Computed values

omega-Ta [P6/mmm] | PET-OMat-S (machine-learned potential) | unit cell volume (3 atoms): 55.96 Å³
cubic rubidium magnesium fluoride | r2SCAN+D3(BJ) | volume of the unit cell: 66.27 Å³ | number of atoms in the cell: 5
ZnInPSe [R3m, #160] | r2SCAN | unit cell volume (hexagonal axes): 291.7 Å³ | number of atoms in the cell: 12 | volume per atom: 24.31 Å³
Na2BeGeSeS3 [P1, #1] | r2SCAN | unit cell volume: 172.3 Å³ | number of formula units Z: 1
Li3Ge2Cl7 [P1] | PBEsol | cell volume (12 atoms): 244.7 Å³
Co4Ni6CuRu [I4/mmm, #139] | PBEsol | cell volume V (24 atoms): 258.6 Å³
VPtGa [P63/mmc, #194] | HSE06 (remark: not the ground state; doubtful) | unit cell volume (Z = 2): 86.05 Å³
Tl3Pm2TmSe6 [C2/m, #12] | r2SCAN+rVV10 | volume of the conventional unit cell (Z = 2): 700.6 Å³
InSb2S3 [P-3m1, #164] | r2SCAN+rVV10 | cell volume (Z = 2): 304.1 Å³
Cr8Mn [I4/mmm] | r2SCAN | cell volume (18 atoms): 236.3 Å³
YCuSi [Cmcm, #63] | PBEsol | volume of the conventional unit cell: 216.0 Å³ | number of atoms in the cell: 12 | volume per atom: 18.00 Å³
SnSSe [P3m1] | LDA | unit cell volume (Z = 2): 139.7 Å³
InGa2Al2P5 [Imm2] | SevenNet-l3i5 (machine-learned potential) | volume of the unit cell: 437.7 Å³ | number of formula units Z: 2 | volume per atom: 21.88 Å³
half-Heusler TiRhSb [F-43m, #216] | PBEsol | unit cell volume: 223.3 Å³ | number of formula units Z: 4 | volume per atom: 18.61 Å³
HfZrTaO6 [I4mm] | MACE-MPA-0 (machine-learned potential) | cell volume V: 196.3 Å³ | number of atoms in the cell: 18 | volume per atom: 10.90 Å³
RbNa2H3 [Immm, #71] | LDA | unit cell volume (Z = 2): 202.0 Å³ | volume per atom: 16.83 Å³
NbAg3 [Fm-3m, #225] | r2SCAN | unit cell volume (16 atoms): 276.5 Å³
BaIn2Si2O8 [P-3, #147] | SevenNet-l3i5 (machine-learned potential) | unit cell volume: 227.7 Å³ | number of formula units Z: 1
C17H11NO4 [P-1] | r2SCAN+rVV10 | conventional cell volume: 609.2 Å³ | number of formula units Z: 2
Cu2AsSe3 [Fdd2] | r2SCAN | conventional cell volume (96 atoms): 2136 Å³
B2 RhAl [Pm-3m] | SOGGA | unit-cell volume (2 atoms): 26.09 Å³ | volume per atom: 13.04 Å³
Hg3Zn3STe5 [P3m1, #156] | Stillinger-Weber (force field) | volume of the conventional unit cell: 353.1 Å³ | number of atoms in the cell: 12
Ti3Zn2O [P4132, #213] | r2SCAN | unit cell volume: 315.4 Å³ | number of formula units Z: 4
trippkeite copper(II) metaarsenite | B3LYP | unit cell volume: 476.6 Å³ | number of atoms in the cell: 28 | volume per atom: 17.02 Å³
SbSe5 [P2/m, #10] | LDA | unit cell volume (6 atoms): 140.5 Å³ | volume per atom: 23.41 Å³
WAg2Ni [Pmmm, #47] | HSEsol+SOC | cell volume V: 58.68 Å³ | number of atoms in the cell: 4
Li2VO3 [Fddd] | r2SCAN+U | unit cell volume: 817.0 Å³ | number of atoms in the cell: 96
Ba3ThSe7 [Imm2, #44] | r2SCANh | volume of the unit cell (22 atoms): 705.8 Å³ | volume per atom: 32.08 Å³
Bi4Sn3O12 [I4/mmm, #139] | MACE-MPA-0+D3(BJ) (machine-learned potential) | unit cell volume (38 atoms): 525.8 Å³ | volume per atom: 13.84 Å³
Ag3Cu2PuO6 [C2/m, #12] | r2SCAN+U | volume of the conventional unit cell: 329.8 Å³ | number of formula units Z: 2 | volume per atom: 13.74 Å³
palladium (Pd) [Fm-3m, #225] | PET-OMat-S (machine-learned potential) | unit cell volume (4 atoms): 61.31 Å³ | volume per atom: 15.33 Å³
BaCa3Zn3 [R-3m, #166] | r2SCAN | unit-cell volume (hexagonal axes): 1305 Å³ | number of atoms in the cell: 42